Calculated properties

compound & space group & case & method & remark & result \\
\hline
H interstitial at the C54-TiSi2(111)/Si(001) interface & - & 2D concentration of 1.12×10¹⁴ atoms per cm² & r2SCAN meta-GGA & an idealized interface; this method failed its lab check & energy relative to the main interface site (as an interstitial, in the interior of Si) 1.88 eV; energy relative to the main interface site (as an interstitial, in the interface) 0.00 eV; energy relative to the main interface site (as an interstitial, in the interior of C54-TiSi2) 0.83 eV \\
BiAuTeSe & Cm & - & r²SCAN+rVV10 & - & volume 26 Å³ per atom \\
ScTi4Ni5 & P4/mmm & - & r2SCAN meta-GGA & - & bulk modulus 150 GPa \\
Sr2AgSbO6 & P21/c, No. 14 & - & r2SCAN meta-GGA & without LO-TO splitting & top optical phonon 698 cm⁻¹ \\
amorphous H40Si32C28 at 1.766 g/cm³ & - & - & r²SCAN with HSE06's shift & a learned potential made the glass; this method failed a lab check: refractive index & refractive index at 633 nm 1.985 \\
3R-tungsten disulfide & - & Cl_S defect, Wyck. 3a, frac. coords. 0 0 0.42 & r²SCAN+rVV10 with HSE06 band edges & - & transition level above valence band (+1/0) 1.12 eV; transition level below conduction band (+1/0) 0.49 eV; transition level above valence band (0/-1) 1.46 eV; transition level below conduction band (0/-1) 0.15 eV \\
amorphous La2Si2O7 & - & Gd_La defect & HSE06 hybrid DFT & this method missed its lab check; a learned potential made the glass & standard deviation over sites of the vertical level above valence band (charge +1 to 0) 0.74 eV \\
CuPdSbS3 & P212121, No. 19 & Mg_Cu defect, optimal growth conditions for forming the defect & r²SCAN with HSE06 band edges & further charges may be stable & formation energy with Fermi level in mid gap 0.59 eV \\
gallium vanadate & C2/m, No. 12 & O_i defect & r²SCAN with HSE06 band edges & - & zero phonon line (electron capture at charge +1) 2.11 eV; relaxation energy (electron capture at charge +1) 1.24 eV; mean phonon energy (electron capture at charge +1) 77 meV; lower bound on the Huang Rhys factor (electron capture at charge +1) 16.0; classical barrier to nonradiative capture (electron capture at charge +1) 0.15 eV; emission peak if radiative (electron capture at charge +1) 0.87 eV \\
PdPtF6 & P21/c, No. 14 & - & r2SCAN meta-GGA & - & rms displacement at 298 K (Pd, a) 0.094 Å; rms displacement at 298 K (Pd, b) 0.092 Å; rms displacement at 298 K (Pd, c) 0.098 Å; rms displacement at 298 K (Pt, a) 0.088 Å; rms displacement at 298 K (Pt, b) 0.086 Å; rms displacement at 298 K (Pt, c) 0.090 Å \\
tetragonal Heusler Rh2FeSb & - & - & r2SCAN meta-GGA & - & colour CIELAB (L*) 78; colour CIELAB (a*) -2; colour CIELAB (C*) 2 \\
Ca2InRh3O8 & R3m, No. 160 & - & r²SCAN shifted to the HSE06 gap & - & refractive index at 589 nm (across c) 2.74; refractive index at 589 nm (along c) 2.47 \\
C16H12O & P-1, No. 2 & - & r²SCAN+rVV10 & - & hole mass (at 9° from a) 3.4 m_e; hole mass (at 7° from the normal to the ab plane) 4.0 m_e; hole mass (at 7° from the normal to the ac plane) 7.0 m_e \\
BaHfSi3O9 & P-6c2, No. 188 & T/K = 600 & r2SCAN meta-GGA & - & frequency below which heat is carried (50%) 49 cm-1; frequency below which heat is carried (90%) 350 cm-1 \\
YAuAgMg & F-43m, No. 216 & - & HSE06 hybrid DFT & - & lowest optical phonon at the zone centre (negative if imaginary) 61.74 cm⁻¹ \\
C18H14N8 & P21/c, No. 14 & - & r²SCAN+rVV10 & - & energy of formation 0.1 eV per atom \\